compound & space group & system & method & result & observed \\
\hline
CuAu-ordered Ga0.5Al0.5As & P-4m2 & under uniaxial strain of +1.6% in the [001] direction & r2SCAN meta-GGA & V/N 23.0 Å³ per atom & - \\
lime (CaO) & - & - & DFT (PBEsol) & VRH shear modulus G 80.07 GPa; Hill-averaged Young's modulus 195.2 GPa; elastic stiffness coefficient c11 229.9 GPa; elastic stiffness coefficient c12 58.66 GPa; elastic stiffness coefficient c44 76.57 GPa; Poisson's ratio (Voigt–Reuss–Hill average) 0.219 & shear modulus = 80.59 GPa (lime, 298 K), Young's modulus = 181 GPa (polycrystal, 273 K), C11 = 220.5 GPa (single crystal, 300 K, resonant ultrasound spectroscopy), C12 = 60 GPa, C44 = 80.32 GPa (rock salt, 298 K, sound velocities), Poisson's ratio = 0.21 (polycrystal, 298 K) \\
Cs3Au3As2 & R-3m & - & r²SCAN+rVV10 with independent particles and r²SCAN+rVV10's gap & IPA optical dielectric constant 7.94; polarization anisotropy of the absorption onset 0.01 eV & - \\
TiMo & Cmmm & - & PET-OMAD-S (machine-learned potential) & V/N 15.4 Å³ per atom & - \\
Cs2SbBrCl5 & I41/amd & - & HSEsol & calculated smallest direct gap 0.73 eV; density 3.70 g/cm³; energy above the lowest-energy combination of other phases 2 meV per atom & - \\
Li2MgSiSe4 & Pc & - & r²SCAN+rVV10 & heat of formation -1.13 eV atom⁻¹ & - \\
Ba3Sb2O3 & P63mc & - & r2SCAN meta-GGA & total magnetic moment per atom 0.00 μ_B/atom & - \\
Nb3Mn3C & I41md & - & r2SCAN meta-GGA & heat of formation -0.27 eV atom⁻¹ & - \\
NaCl-type LiH & - & - & r2SCAN meta-GGA & density 0.82 g/cm³; cohesive energy per atom 2.42 eV atom⁻¹ & density = 0.78 g/cm³ (relative density), cohesive energy = 112.1 kcal/mol \\
VO2(M1) & P21/c & - & r2SCAN meta-GGA & density 4.72 g/cm³; cohesive energy per atom 6.07 eV atom⁻¹; density of states at the Fermi level 0.42 per eV per atom & density = 4.65 g/cm³ (specific gravity), cohesive energy = 5.9241 eV per atom (monoclinic, 0 K) \\
Sr5In3 & I4/mcm & - & r²SCAN+rVV10 & degree of current spin polarization (negative when minority-spin dominated) 0.0 %; √⟨v_F²⟩ 2.94 10⁵ m/s; lowest plasma frequency ωp along any direction 1.96 eV; ρλ 37.5 10⁻¹⁶ Ω m²; minimum ρλ over the transport axes 35.4 10⁻¹⁶ Ω m²; ρλ along the worst axis 38.6 10⁻¹⁶ Ω m² & - \\
RhCuGaAl & Cmme & - & r2SCAN meta-GGA & density 8.25 g/cm³; energy above the lowest-energy combination of other phases 9 meV per atom; cohesive energy per atom 4.57 eV atom⁻¹; density of states at the Fermi level 0.09 per eV per atom & - \\